DFT (PBEsol) gives Al3Fe3Ba3Li5NaAs8P (space group Pmmn, #59) a volume per atom of 19.4 A^3/atom.
DFT-LDA gives Zn2Cu2Pd (space group R-3m, #166) a formation energy of -0.23 eV atom⁻¹.
r2SCAN meta-GGA gives Bi3S4Cl (space group P21/m, #11) a formation energy of -0.53 eV atom⁻¹.
r2SCAN meta-GGA predicts that Hf3PdPt2Zn2Al (space group Amm2) has an average QTAIM charge of Hf of 1.78 e, an average QTAIM charge of Pd of -1.88 e, an average QTAIM charge of Pt of -2.42 e, an average QTAIM charge of Zn of -0.09 e and an average QTAIM charge of Al of 1.57 e.
r2SCAN+rVV10 shifted to the HSE06 gap predicts that ordered SnSe0.5S1.5 (space group P-1, #2) has a 589 nm index of refraction with vibration direction approximately normal to (100) of 2.79, a principal refractive index at 589 nm (23° from b) of 2.96 and a refractive index at 589 nm at 8° to the c axis of 2.97.
r2SCAN meta-GGA predicts that La2MgPdO6 (space group P21/c) has a volume per atom of 12.3 A^3/atom.
r2SCAN meta-GGA gives Ga4Ni6Y (space group P-6m2, #187) (remark: metallic, and in good metals electrons carry most of the heat) a K/μ of 3.29, a longitudinal sound velocity vL of 5.15 km s⁻¹, a S-wave velocity VS of 2.40 km s⁻¹, a vm of 2.70 km s⁻¹, a Debye temperature of 337 K and a theoretical minimum κL of 0.98 W m⁻¹ K⁻¹.
r2SCAN meta-GGA gives Rb6Te2O9 (space group C2/c, #15) a K/μ of 2.50, a longitudinal sound velocity vL of 3.30 km s⁻¹, a S-wave velocity VS of 1.69 km s⁻¹, a vm of 1.89 km s⁻¹, a Debye temperature of 205 K and a theoretical minimum κL of 0.49 W m⁻¹ K⁻¹.
HSE06 hybrid DFT predicts that ordered SrTe0.5S0.5 (space group P4/mmm, #123) has a theoretical electronic band gap of 2.72 eV.
r2SCAN meta-GGA gives CuAl2-type NiTa2 (at a temperature of 300 K) a 100 × F_cubic/F_harmonic at classical thermal displacements of 11, a percent 4-phonon contribution to τ⁻¹ of heat-carrying phonons of 5 and a percentage of lattice thermal conductivity from wave-like tunnelling of 0.00.
r2SCAN+rVV10 gives Bi3Te4 (space group R-3m, #166) a volume-normalised absorption cross-section of a small spherical particle in water over 400–700 nm of 6.9 μm²/μm³ and a volume-normalised absorption cross-section of a small spherical particle in water over 700–1350 nm of 3.2 μm²/μm³.
HSE06 hybrid DFT gives Al8Cu2MoW (space group P312, #149) an electronic density of states near the Fermi level (within about 0.4 eV) of 0.445 states/eV per atom.
r2SCAN meta-GGA predicts that MgAg2P2S6 (space group C2/c, #15) has a bandgap (r2SCAN, SOC not included) of 2.93 eV.
r2SCAN+rVV10 predicts that CaBa5Te6 (space group C2/m, #12) has an rms vibrational amplitude of barium along a single axis at T = 298 K of 0.115 Å, an rms vibrational amplitude of calcium along a single axis at T = 298 K of 0.127 Å and an rms vibrational amplitude of tellurium along a single axis at T = 298 K of 0.116 Å.
r2SCAN + spin-orbit coupling gives holes in Bi2Sr2O2Se3 (space group C2/m, #12) (remark: The undoped crystal's own electrons and holes change the coefficient by 10 μV/K or more up to 10¹⁸ per cm³ at 900 K, and the second set's often at heavier doping and lower temperature too. Those values hang on the gap, and on giving electrons and holes the same relaxation time. r2SCAN usually makes a gap too narrow. HSE06 gives these bands a gap of 1.24 eV) a S at carrier concentration 1e+18 cm⁻³ and T = 600 K of 555 μV/K, a S at carrier concentration 1e+19 cm⁻³ and T = 600 K of 361 μV/K, a S at carrier concentration 1e+20 cm⁻³ and T = 600 K of 190 μV/K and a S at carrier concentration 1e+21 cm⁻³ and T = 600 K of 68 μV/K.
r2SCAN meta-GGA gives InYN (space group P3m1, #156) (2/2 superlattice) an electronic density of states near the Fermi level (within about 0.4 eV) of 0.396 states/eV per atom.
r2SCAN meta-GGA gives the (110) facet of NiGe2 (space group Cmce, #64) (top layer Ge, then Ni) a tensile surface stress τ averaged over in-plane directions of 2.3 N/m.
rMS-RPBEl predicts that FeMn3B2 (space group Fmm2) (+1% biaxial strain in the (001) plane) has a volume per atom of 8.6 A^3/atom.
r2SCAN+rVV10 predicts that C16H15FN4O (space group P-1, #2) has an average QTAIM charge of C of 0.30 e, an average QTAIM charge of H of 0.14 e, an average QTAIM charge of O of -1.23 e, an average QTAIM charge of N of -1.27 e and an average QTAIM charge of F of -0.70 e.
r2SCAN meta-GGA gives alpha-cristobalite SiO2 a magnetization M of 0.00 μB/atom.
r2SCAN+rVV10 predicts that C8H5NO (space group P21/c) has an average electron effective mass of 5.10 mₑ.
r2SCAN+rVV10 predicts that LiNaTe (space group Pnma, #62) has an average QTAIM atomic volume of Na of 10.3 Å³, an average QTAIM atomic volume of Li of 4.0 Å³ and an average QTAIM atomic volume of Te of 58.0 Å³.
r2SCAN + spin-orbit coupling gives inverse Heusler GaRhMn2 (space group F-43m, #216) a m_orb(Rh) for M ∥ a of 0.004 Bohr magnetons.
HSE06 + spin-orbit coupling predicts that electrons in MgGa2SiAs4 (space group I-42m) has a S at carrier concentration 1e+18 cm⁻³ and T = 600 K of -437 μV/K, a S at carrier concentration 1e+19 cm⁻³ and T = 600 K of -249 μV/K and a S at carrier concentration 1e+20 cm⁻³ and T = 600 K of -103 μV/K.
r2SCAN+SOC predicts that the (100) facet of Cu3Au (space group I4/mmm, #139) (5.6 Å slab) (remark: doubtful) has an electronic density of states near the Fermi level (within about 0.2 eV) of 0.284 states/eV per atom.
HSE06+D3 gives AlTlTe2 (space group I-42d, #122) a formation energy of -0.43 eV atom⁻¹.
r2SCAN meta-GGA predicts that CeRb2Cs3F9 (space group P-3m1, #164) has an average QTAIM atomic volume of Cs of 40.3 Å³, an average QTAIM atomic volume of Rb of 24.8 Å³, an average QTAIM atomic volume of Ce of 15.8 Å³ and an average QTAIM atomic volume of F of 19.2 Å³.
MPB, on r2SCAN with the gap of G0W0 from r2SCAN predicts that orthorhombic AlLuO3 (gap: G0W0) has a shortest anomalous-dispersion wavelength λ_min of a waveguide of 460 nm.
HSE06 hybrid DFT predicts that Zn4P6N12Te (space group I-43m, #217) has a theoretical Eg (direct) of 5.87 eV, a theoretical energy gap including spin-orbit interaction of 5.64 eV and a theoretical minimum vertical band gap in the presence of SOC of 5.72 eV.
r2SCAN+rVV10 with HSE06 band edges gives a TaO2(100) (P42/mnm) contact to IrF3(0001) (R-3c) (remark: this method failed a lab check: a barrier's change between two metals on one substrate) an electron injection barrier of 1.63 eV and a hole injection barrier of 1.60 eV.
HSE06 hybrid DFT gives Zn2Pb2S3Te (space group Pm, #6) a lowest Γ-point phonon frequency excluding acoustic modes (imaginary reported as negative) of 39.88 cm⁻¹.
HSE06 hybrid DFT gives a vacant O site (VO) in PrOBr (space group P4/nmm, #129) (remark: further charges may be stable; 4f levels left out) a (2+/1+) double donor level above the valence band of 2.61 eV, a (2+/1+) double donor level below the conduction band of 2.91 eV, a (1+/0) donor level above the valence band of 3.57 eV and a (1+/0) donor level below the conduction band of 1.96 eV.